Computed values

monoclinic CrCs4Se3S (Cm, monoclinic); HSE06 hybrid DFT; magnetic moment: 0.22 μ_B/atom
cubic InTcNbSc (F-43m, cubic); r2SCAN meta-GGA; magnetic moment: 0.00 μ_B/atom
rock-salt GaN (Fm-3m); HSE06+D3; magnetic moment: 0.00 μ_B/atom
Cs2NaMnF6 (C2/m); r2SCAN+U; magnetic moment: 0.40 μ_B/atom
orthorhombic Y4SrBaO8 (Pmc21, orthorhombic); r2SCAN meta-GGA; magnetic moment: 0.00 μ_B/atom
tetragonal ZrMg4Y5 (P4/mmm, tetragonal); r2SCAN meta-GGA; magnetic moment: 0.07 μ_B/atom
monoclinic PuNa2SbS4 (P2/m, monoclinic); r2SCAN meta-GGA; magnetic moment: 0.00 μ_B/atom
monoclinic PaCr2Tl3Se6 (C2/m, monoclinic); r2SCAN+rVV10; magnetic moment: 0.67 μ_B/atom
monoclinic MnBi3O7 (Pm, monoclinic); r2SCAN+U (remark: the magnetic order is undecided); magnetic moment: 0.27 μ_B/atom
triclinic C15H13MnNO5 (P-1, triclinic); r2SCAN+rVV10; magnetic moment: 0.00 μ_B/atom
orthorhombic Co2ZnCdF8 (Cmmm, orthorhombic); r2SCAN+U; magnetic moment: 0.00 μ_B/atom
Sc3UN4 (I4/mmm); r2SCAN meta-GGA; magnetic moment: 0.00 μ_B/atom
cubic AlPr3N (Pm-3m, cubic); r2SCAN meta-GGA (remark: 4f moments left out); magnetic moment: 0.00 μ_B/atom
cubic WFe3 (Pm-3m, cubic); TM; magnetic moment: 0.51 μ_B/atom
Ti5CuSb2 (I4/mcm); r2SCAN meta-GGA; magnetic moment: 0.00 μ_B/atom
RuCoNi2 (P-6m2), (11-20) surface, 3.8 Å film; r2SCAN meta-GGA; magnetic moment: 1.27 μ_B/atom
rhombohedral cobalt metastannate (R-3, rhombohedral); DFT (PBEsol); magnetic moment: 0.60 μ_B/atom
tetragonal Pb3U (P4/mmm, tetragonal); HSE06 hybrid DFT; magnetic moment: 0.00 μ_B/atom
tetragonal rhenium disilicide (I4/mmm, tetragonal); r2SCAN meta-GGA; magnetic moment: 0.00 μ_B/atom
zinc blende magnesium telluride; HSE06+D3; magnetic moment: 0.00 μ_B/atom
Au4MoTe4 (P3); r2SCAN+rVV10; magnetic moment: 0.00 μ_B/atom
trigonal CuPd2Ni3 (P-3m1, trigonal), at 3 GPa; vdW-DF-C09; magnetic moment: 0.36 μ_B/atom
cubic SnCo7 (Fm-3m, cubic), +1.6% uniaxial strain along [110]; DFT (PBEsol); magnetic moment: 1.22 μ_B/atom
orthorhombic MgCaGe (Pnma, orthorhombic); r2SCAN meta-GGA; magnetic moment: 0.00 μ_B/atom